Simulation summary

| Formula | Symmetry | Functional | Result | measured |
|---|---|---|---|---|
| BiFeSe | P2_1/c | r2SCAN meta-GGA | energy above the convex hull 214 meV atom⁻¹; cohesive energy Ec 3.22 eV atom⁻¹; total DOS at the Fermi energy 0.43 per eV per atom; band value of the electronic specific heat coefficient 3.06 mJ/(mol K²); mass density 8.65 g cm⁻³; formation energy per atom including spin-orbit coupling -0.051 eV atom⁻¹ | - |
| IrPt2Sn4 | R-3m | r2SCAN meta-GGA | energy above the convex hull 50 meV atom⁻¹; cohesive energy Ec 4.93 eV atom⁻¹; total DOS at the Fermi energy 0.33 per eV per atom; band value of the electronic specific heat coefficient 5.39 mJ/(mol K²); mass density 11.93 g cm⁻³; formation energy per atom including spin-orbit coupling -0.398 eV atom⁻¹ | - |
| MoRu3Zr4 | P4/mmm | r2SCAN meta-GGA | energy above the convex hull 42 meV atom⁻¹; cohesive energy Ec 6.43 eV atom⁻¹; total DOS at the Fermi energy 0.53 per eV per atom; band value of the electronic specific heat coefficient 9.92 mJ/(mol K²); mass density 9.00 g cm⁻³ | - |
| Fe4GeAs3 | Pm | r2SCAN meta-GGA | energy above the convex hull 59 meV atom⁻¹; cohesive energy Ec 3.94 eV atom⁻¹; total DOS at the Fermi energy 0.49 per eV per atom; band value of the electronic specific heat coefficient 9.20 mJ/(mol K²); mass density 7.74 g cm⁻³ | - |
| B4Fe2Ir2RhY2 | Fmmm | r2SCAN meta-GGA | energy above the convex hull 65 meV atom⁻¹; cohesive energy Ec 6.25 eV atom⁻¹; total DOS at the Fermi energy 0.38 per eV per atom; band value of the electronic specific heat coefficient 9.8 mJ/(mol K²); mass density 9.23 g cm⁻³; formation energy per atom including spin-orbit coupling -0.603 eV atom⁻¹ | - |
| In9Mg2Sr3 | Immm | r2SCAN meta-GGA | energy above the convex hull 13 meV atom⁻¹; cohesive energy Ec 2.61 eV atom⁻¹; total DOS at the Fermi energy 0.40 per eV per atom; band value of the electronic specific heat coefficient 13.2 mJ/(mol K²); mass density 5.79 g cm⁻³ | - |
| Pt2RhV | Amm2 | r2SCAN meta-GGA | energy above the convex hull 18 meV atom⁻¹; cohesive energy Ec 5.85 eV atom⁻¹; total DOS at the Fermi energy 0.78 per eV per atom; band value of the electronic specific heat coefficient 7.32 mJ/(mol K²); mass density 15.82 g cm⁻³; formation energy per atom including spin-orbit coupling -0.471 eV atom⁻¹ | - |
| CrPt9Zn2 | P4/mmm | r2SCAN meta-GGA | energy above the convex hull 0.0 meV atom⁻¹; cohesive energy Ec 5.16 eV atom⁻¹; total DOS at the Fermi energy 0.85 per eV per atom; band value of the electronic specific heat coefficient 24.1 mJ/(mol K²); mass density 18.16 g cm⁻³; formation energy per atom including spin-orbit coupling -0.343 eV atom⁻¹ | - |
| Ca2GePd3Si4 | P-4m2 | r2SCAN meta-GGA | energy above the convex hull 75 meV atom⁻¹; cohesive energy Ec 4.52 eV atom⁻¹; total DOS at the Fermi energy 0.30 per eV per atom; band value of the electronic specific heat coefficient 7.2 mJ/(mol K²); mass density 5.50 g cm⁻³ | - |
| Al5Fe5Y2 | Pmmm | r2SCAN meta-GGA | energy above the convex hull 86 meV atom⁻¹; cohesive energy Ec 4.40 eV atom⁻¹; total DOS at the Fermi energy 0.53 per eV per atom; band value of the electronic specific heat coefficient 15.1 mJ/(mol K²); mass density 5.04 g cm⁻³ | - |
| Pd12ScTi3 | P4/mmm | r2SCAN meta-GGA | energy above the convex hull 0.0 meV atom⁻¹; cohesive energy Ec 4.93 eV atom⁻¹; total DOS at the Fermi energy 0.11 per eV per atom; band value of the electronic specific heat coefficient 4.0 mJ/(mol K²); mass density 10.16 g cm⁻³ | - |
| NOSc6Zn2 | Fm-3m | r2SCAN meta-GGA | energy above the convex hull 0.0 meV atom⁻¹; cohesive energy Ec 4.80 eV atom⁻¹; total DOS at the Fermi energy 0.38 per eV per atom; band value of the electronic specific heat coefficient 9.0 mJ/(mol K²); mass density 4.29 g cm⁻³ | - |
| AgSeCl | C2/m | r²SCAN+rVV10 | energy above the convex hull 65 meV atom⁻¹; cohesive energy Ec 2.78 eV atom⁻¹; total DOS at the Fermi energy 0.24 per eV per atom; band value of the electronic specific heat coefficient 1.71 mJ/(mol K²); mass density 5.31 g cm⁻³ | - |
| ScTi3Sn2C2 | P3m1 | r2SCAN meta-GGA | energy above the convex hull 52 meV atom⁻¹; cohesive energy Ec 5.77 eV atom⁻¹; total DOS at the Fermi energy 0.38 per eV per atom; band value of the electronic specific heat coefficient 7.28 mJ/(mol K²); mass density 5.98 g cm⁻³; formation energy per atom including spin-orbit coupling -0.791 eV atom⁻¹ | - |
| La8P4Se3 | C2/m | r²SCAN+rVV10 | energy above the convex hull 45 meV atom⁻¹; cohesive energy Ec 5.65 eV atom⁻¹; total DOS at the Fermi energy 0.53 per eV per atom; band value of the electronic specific heat coefficient 18.8 mJ/(mol K²); mass density 5.55 g cm⁻³ | - |
| GeTa3 | I-4 | r2SCAN meta-GGA | energy above the convex hull 19 meV atom⁻¹; cohesive energy Ec 7.25 eV atom⁻¹; total DOS at the Fermi energy 0.61 per eV per atom; band value of the electronic specific heat coefficient 5.76 mJ/(mol K²); mass density 14.79 g cm⁻³; formation energy per atom including spin-orbit coupling -0.325 eV atom⁻¹ | density = 14.83 g/cm³ (Fe3P type, X-ray density, X-ray powder diffraction) |